Calculated properties

1. Br₆HoRbSn [P312]: r²SCAN+rVV10 electron mass (in the ab plane) 1.4 m_e, electron mass (along c) 1.7 m_e
2. HfS₃ [P2₁/m], In_{S} (site 1 of 3), 8.33% In-doped: TASK theoretical gap between filled and empty levels 0.000 eV
3. N₂SrZn₂ [P3̄m1], at T = 600 K: r2SCAN lattice thermal conductivity 4.0 W/(m K), isotopically pure lattice thermal conductivity 4.1 W/(m K), lattice thermal conductivity in 100 nm grains 3.3 W/(m K), lattice thermal diffusivity 1.4 mm²/s, isochoric heat capacity 2.96 MJ/(m³ K), heat capacity weighted anharmonic linewidth percent of frequency 7.6
4. S₃Sc₂ [P1̄], Cl_{S}, 2i site at (0.35, 0.22, 0.38): r²SCAN with HSE06 band edges transition level above valence band (+1/0) 2.19 eV, transition level below conduction band (+1/0) 0.04 eV
5. Rb₂SSe₂Tl₂ [C2/m]: r²SCAN+rVV10 electrons per atom (filled shells, Rb 4p) 6.0, band centre from the valence band top (filled shells, Rb 4p) -11.28 eV, electrons per atom (filled shells, Tl 6s) 1.6, band centre from the valence band top (filled shells, Tl 6s) -5.39 eV, electrons per atom (filled shells, Tl 6p) 1.3, electrons per atom (filled shells, Se 4p) 4.7
6. CrF₅SZn [P1]: r²SCAN+U and HSE06 (remark: signs depend on the cell's orientation) piezoelectric stress coefficient (e31) -0.10 C/m², piezoelectric stress coefficient (e32) -0.10 C/m², piezoelectric stress coefficient (e33) -0.27 C/m², piezoelectric stress coefficient (e34) -0.06 C/m², piezoelectric stress coefficient (e35) 0.06 C/m², piezoelectric stress coefficient (e36) 0.02 C/m²
7. BaI₄V [P2/m], 120° spin spiral: LDA+U largest spin moment on one atom 2.780 μB, energy relative to the parallel start -0.646 meV per V atom
8. Ga₃Mg₂Rh₂ [C2/m]: r2SCAN reflectance (450 nm) 48 %, reflectance (550 nm) 52 %, reflectance (633 nm) 50 %, reflectance (650 nm) 51 %
9. Bi₂O₅S [P1]: r2SCAN elastic constant (C24) -1.9 GPa, elastic constant (C25) -8.5 GPa, elastic constant (C26) 4.7 GPa, elastic constant (C34) 10.5 GPa, elastic constant (C35) -10.7 GPa, elastic constant (C36) 1.4 GPa
10. Ga₃MoNi₁₂ [P4/mmm]: r2SCAN field gradient Vzz (Mo) 3.89 ×10²¹ V/m², field gradient's asymmetry (Mo) 0.00, quadrupole coupling size (Mo) 2.07 MHz, highest NQR line (Mo) 0.621 MHz
11. 4H-BaMnO3 [P63/mmc], transition: Néel: HSE06 fit to orders, Monte Carlo Néel temperature by the fit to orders in HSE06 143 K [lab value: BaMnO3 (2H): Néel temperature = 59 K]
12. O₃PtSr [Pnma]: HSE06 theoretical least direct gap 1.73 eV, theoretical band gap with spin-orbit coupling 1.58 eV
13. MnFe4IrSi2 [P-4m2]: r2SCAN (remark: metallic, and in good metals electrons carry most of the heat) bulk over shear modulus 3.05, longitudinal sound speed 5.51 km/s, transverse sound speed 2.63 km/s, mean sound speed 2.96 km/s, Debye temperature 386 K, minimum lattice thermal conductivity 1.2 W/(m K)
14. BiMg₂O₄ [C2/m]: r2SCAN colour CIELAB (L*) 45, colour CIELAB (a*) -7, colour CIELAB (b*) -1, colour CIELAB (C*) 7
15. PtSi₂Zr₂ [P4/mbm], Cu_{Pt}, 1/6 substitution: PBEsol density of states within about 0.4 eV of the Fermi level 0.440 states/eV per atom
16. Pb₃SSeTe [C2/m]: SevenNet-0 (machine-learned potential) energy of formation -0.5 eV per atom
17. Hf2Pd9Te [P4/mmm]: r2SCAN bulk modulus 160 GPa
18. layered double perovskite CdCl₁₂Cs₄Sb₂, holes: HSE06 + SOC Seebeck coefficient at 300 K (doping 1e+18 per cm³) 645 μV/K, Seebeck coefficient at 300 K (doping 1e+19 per cm³) 447 μV/K, Seebeck coefficient at 300 K (doping 1e+20 per cm³) 250 μV/K, Seebeck coefficient at 300 K (doping 1e+21 per cm³) 55 μV/K
19. CeSn₃ [Pm3̄m]: PBE0 lattice constant a 4.743 Å [lab value: a = 4.71 Å (L1_2)]
20. Sb₄ScY₃ [Pm3̄m]: r²SCAN+rVV10 energy of formation -1.3 eV per atom
21. Ge₃Lu₅ [I4/mcm]: r2SCAN (remark: the magnetic order is undecided) net moment 0.2 μB per atom
22. Ba2PtAg2 [C2/m]: r2SCAN reflectance (450 nm) 39 %, reflectance (550 nm) 42 %, reflectance (633 nm) 44 %, reflectance (650 nm) 43 %
23. briartite (Cu₂FeGeS₄): r2SCAN mean Bader charge (Cu) 0.55 e, mean Bader charge (Fe) 1.05 e, mean Bader charge (Ge) 1.32 e, mean Bader charge (S) -0.87 e
24. CuO₄U [P2₁/c], at T = 300 K: r2SCAN cubic forces at classical thermal displacements percent of harmonic 16, four phonon percent of heat carrying phonons scattering 6, tunnelling percent of conductivity 3